{"compound": "Ta6NiPt3", "space_group": "Amm2, orthorhombic", "method": "optB86b-vdW", "conventional cell volume (20 atoms) [Å³]": 330.6}
{"compound": "Hf2AgPdCu2", "space_group": "I4/mmm", "method": "MACE-MPA-0 (machine-learned potential)", "conventional cell volume [Å³]": 399.6, "number of atoms in the cell": 24, "volume per atom [Å³]": 16.65}
{"compound": "arsenopyrite-type OsAsS", "method": "SevenNet-l3i5 (machine-learned potential)", "conventional cell volume (12 atoms) [Å³]": 200.8, "volume per atom [Å³]": 16.74}
{"compound": "monoclinic NiP2", "space_group": "C2/c, monoclinic", "method": "r2SCANh", "conventional cell volume (12 atoms) [Å³]": 175.4}
{"compound": "Ti8Ir2AgAu", "space_group": "I4/mmm, tetragonal", "method": "r2SCAN-L", "conventional cell volume [Å³]": 392.3, "number of atoms in the cell": 24}
{"compound": "palmierite-type Ba3Nb2O8", "space_group": "R-3m", "method": "r2SCAN", "conventional cell volume (hexagonal axes, Z = 3) [Å³]": 679.8}
{"compound": "Sc2BC2", "space_group": "I4/mmm, tetragonal", "method": "PBE", "conventional cell volume [Å³]": 119.2, "number of atoms in the cell": 10, "volume per atom [Å³]": 11.92}
{"compound": "BeHg2TeSe2", "space_group": "Cmc21, orthorhombic", "method": "MACE-MPA-0+D3(BJ) (machine-learned potential)", "conventional cell volume [Å³]": 628.2, "number of formula units Z": 4}
{"compound": "PbMgSeTe", "space_group": "R3m, rhombohedral", "method": "PET-MAD-S 1.6 (machine-learned potential)", "conventional cell volume (hexagonal axes, Z = 3) [Å³]": 333.1}
{"compound": "Sr2LaTaN4", "space_group": "Pmn21, orthorhombic", "method": "r2SCAN", "conventional cell volume [Å³]": 312.3, "number of atoms in the cell": 16}
{"compound": "Ti2Mo5", "space_group": "C2/m, monoclinic", "method": "MACE-MPA-0 (machine-learned potential)", "conventional cell volume [Å³]": 222.1, "number of formula units Z": 2, "volume per atom [Å³]": 15.87}
{"compound": "LuInAl2As4", "space_group": "P4/mmm, tetragonal", "method": "r2SCAN", "conventional cell volume [Å³]": 167.6, "number of atoms in the cell": 8}
{"compound": "Lu5NiPb3", "space_group": "P63/mcm, hexagonal", "method": "r2SCAN", "conventional cell volume (18 atoms) [Å³]": 449.8}
{"compound": "NH4Au(SCN)2", "space_group": "C2/c, monoclinic", "method": "r2SCAN+rVV10", "conventional cell volume (96 atoms) [Å³]": 1317}
{"compound": "CrO2", "space_group": "R3m", "method": "rVV10", "conventional cell volume (hexagonal axes) [Å³]": 87.96, "number of formula units Z": 3, "volume per atom [Å³]": 9.774}
{"compound": "LaAuSb2", "space_group": "P4/nmm, tetragonal", "method": "LDA", "conventional cell volume (Z = 2) [Å³]": 198.5}
{"compound": "Rb2W3O9(TeO3)", "space_group": "P31c", "method": "r2SCAN", "conventional cell volume (Z = 2) [Å³]": 566.3}
{"compound": "Mn4GaAl", "space_group": "Cmmm", "method": "PET-OMat-S (machine-learned potential)", "conventional cell volume (12 atoms) [Å³]": 139.3, "volume per atom [Å³]": 11.61}
{"compound": "CuAu-ordered In0.5Ga0.5P", "space_group": "P-4m2, tetragonal", "method": "PET-OMAD-S (machine-learned potential)", "conventional cell volume (4 atoms) [Å³]": 90.69}
{"compound": "LaTa2O6", "space_group": "C2/m, monoclinic", "method": "r2SCAN", "conventional cell volume [Å³]": 256.0, "number of formula units Z": 2, "volume per atom [Å³]": 14.22}
{"compound": "TiW4", "space_group": "C2/m, monoclinic", "method": "PBE", "conventional cell volume [Å³]": 160.6, "number of atoms in the cell": 10}
{"compound": "Ca4SnGeP4", "space_group": "Cm, monoclinic", "method": "PBEsol", "conventional cell volume (20 atoms) [Å³]": 455.2, "volume per atom [Å³]": 22.76}
{"compound": "Ni4HfZrSi4", "space_group": "Cmmm, orthorhombic", "method": "optB88-vdW", "conventional cell volume [Å³]": 277.0, "number of atoms in the cell": 20}
{"compound": "Co5Al2", "space_group": "R-3m, rhombohedral", "method": "PBEsol", "conventional cell volume (hexagonal axes) [Å³]": 233.3, "number of atoms in the cell": 21, "volume per atom [Å³]": 11.11}